When Mn$_{2}$Fe$_{2}$Pd$_{3}$Ni (F222, No. 22) is calculated with SevenNet-0 (machine-learned potential) (remark: doubtful: it relaxed to a cell whose proportions differ from the given one's by over 8%), the unit-cell volume is 454.3 Å³ and the number of atoms in the cell is 32.
We ran DFT-PBEsol on CdMnS2 (R3m) (remark: not the ground state) and found that its unit-cell volume (hexagonal axes, Z = 3) is 275.9 Å³.
When CaMg$_{2}$(AsO$_{4}$)$_{2}$ (R$\bar{3}$, No. 148) is calculated with DFT-r2SCAN, the unit-cell volume (hexagonal axes) is 450.1 Å³, the number of atoms in the cell is 39 and the volume per atom is 11.54 Å³.
When L12 ZrIr3 (Pm-3m) is calculated with DFT-r2SCAN, the unit-cell volume (4 atoms) is 61.84 Å³ and the volume per atom is 15.46 Å³.
When MnNiAl$_{2}$ (Cmmm, No. 65) is calculated with DFT-r2SCAN (remark: doubtful), the unit-cell volume is 101.6 Å³ and the number of formula units Z is 2.
When ordered Ta$_{0.5}$Nb$_{0.5}$Si (R$\bar{3}$m, No. 166) is calculated with PET-MAD-S 1.6 (machine-learned potential), the unit-cell volume (hexagonal axes) is 200.7 Å³, the number of atoms in the cell is 12 and the volume per atom is 16.73 Å³.
We ran SevenNet-0 (machine-learned potential) on Hf$_{4}$ZnCu (P4/mmm, No. 123) and found that its unit-cell volume is 116.1 Å³ and its number of formula units Z is 1.
When U$_{2}$RhC$_{2}$ (I4/mmm, No. 139) is calculated with MACE-MPA-0 (machine-learned potential), the unit-cell volume (10 atoms) is 147.8 Å³.
We ran r2SCAN+rVV10 on SbAsSe$_{4}$ (C2, No. 5) and found that its unit-cell volume (Z = 4) is 647.0 Å³ and its volume per atom is 26.96 Å³.
When V$_{2}$RuOs (Fm$\bar{3}$m, No. 225) is calculated with DFT-r2SCAN, the unit-cell volume (16 atoms) is 216.8 Å³ and the volume per atom is 13.55 Å³.
When Ag$_{2}$Zn(CO$_{3}$)$_{2}$ (R$\bar{3}$, No. 148) is calculated with DFT-r2SCAN, the unit-cell volume (hexagonal axes, 33 atoms) is 366.0 Å³.
We ran DFT-PBEsol on Y$_{2}$S$_{3}$ (C2/c, No. 15) and found that its unit-cell volume is 498.9 Å³ and its number of formula units Z is 4.
We ran r2SCAN+rVV10 on LaRuSiO$_{5}$ (C2/c, No. 15) and found that its unit-cell volume is 387.8 Å³, its number of formula units Z is 4 and its volume per atom is 12.12 Å³.
We ran DFT-PBE on Cs$_{2}$Cd$_{2}$Cl$_{3}$Br$_{3}$ (P$\bar{6}$m2, No. 187) and found that its unit-cell volume (10 atoms) is 350.8 Å³.
When CsKSb$_{2}$O$_{4}$ (C2, No. 5) is calculated with SevenNet-l3i5+D3(BJ) (machine-learned potential) (remark: doubtful: it relaxed to a cell whose proportions differ from the given one's by over 8%), the unit-cell volume is 351.1 Å³ and the number of atoms in the cell is 16.
We ran CHGNet 0.3.0 (machine-learned potential) on Cu$_{2}$MnSnSe$_{4}$ (Pmm2, No. 25) and found that its unit-cell volume (Z = 1) is 193.2 Å³ and its volume per atom is 24.15 Å³.